Simulation summary

According to DFT-r2SCAN, cesium nitride (CsN₂) (No. 139) has a volume of the conventional unit cell of 155.0 Å³, a number of atoms in the cell of 6 and a volume per atom of 25.84 Å³.
According to mBEEF, rubidium nitride (RbN₃) (No. 166) has a volume of the conventional unit cell (hexagonal axes) of 284.3 Å³ and a number of atoms in the cell of 12.
According to DFT-r2SCAN, Sr4Te3 (R-3m) has a volume of the conventional unit cell (hexagonal axes, 21 atoms) of 870.9 Å³ and a volume per atom of 41.47 Å³.
At the DFT-r2SCAN level, Ti2Ga5 (P4/mbm) shows a volume of the conventional unit cell (Z = 2) of 229.7 Å³.
According to HSEsol, CuCd26Se26I (F-43m) has a volume of the conventional unit cell of 6029 Å³ and a number of formula units Z of 4.
According to DFT-PBEsol, CrFeIr₆ intermetallic (No. 51) (remark: not the ground state) has a volume of the conventional unit cell (16 atoms) of 215.5 Å³.
At the DFT-r2SCAN level, BaO₆TeW (No. 143) shows a volume of the conventional unit cell (Z = 1) of 146.8 Å³.
At the DFT-PBEsol level, Ge₃SiTiW (No. 8) shows a volume of the conventional unit cell (12 atoms) of 177.7 Å³.
At the DFT-PBE level, lanthanum yttrium nickel oxide (LaYNi₂O₆) (No. 123) shows a volume of the conventional unit cell of 108.7 Å³ and a number of formula units Z of 1.
According to PET-OMAD-S (machine-learned potential), Al₂B₂N₃Sb (No. 38) has a volume of the conventional unit cell of 226.4 Å³, a number of formula units Z of 2 and a volume per atom of 14.15 Å³.
At the DFT-r2SCAN level, CuTi6N3S6 (P-31m) shows a volume of the conventional unit cell of 229.4 Å³ and a number of formula units Z of 1.
At the optB88-vdW level, palladium arsenide (PdAs₂) (No. 58) shows a volume of the conventional unit cell of 117.0 Å³ and a number of atoms in the cell of 6.
According to PET-OMat-S (machine-learned potential), gold tin bismuth antimonide (Au₃Sn₆Bi₂Sb) (No. 12) has a volume of the conventional unit cell of 653.0 Å³ and a number of formula units Z of 2.
At the r2SCAN+rVV10 level, NaInGeSe4 (I-4) shows a volume of the conventional unit cell (Z = 2) of 385.1 Å³.
According to DFT-r2SCAN, LiNbO3-type MgO₃Ti (No. 161) has a volume of the conventional unit cell (hexagonal axes) of 305.7 Å³ and a number of formula units Z of 6.
At the PBE+D3(BJ) level, Au2Hg6SO3 (Pmm2) shows a volume of the conventional unit cell (Z = 1) of 246.9 Å³.